Simulation summary

Bi<sub>2</sub>FeF<sub>8</sub> [C2/m]; SevenNet-l3i5 (machine-learned potential); volume of the unit cell 331.4 Å³; number of atoms in the cell 22
Na<sub>2</sub>HF [P4/mmm]; PET-MAD-S 1.6 (machine-learned potential); volume of the conventional unit cell 50.32 Å³; number of atoms in the cell 4
zinc-blende CdTe [F-43m]; PBEsol; unit cell volume (Z = 4) 274.9 Å³; volume per atom 34.36 Å³
Nb<sub>3</sub>Ta [Pm-3n]; r2SCAN; unit cell volume 148.1 Å³; number of formula units Z 2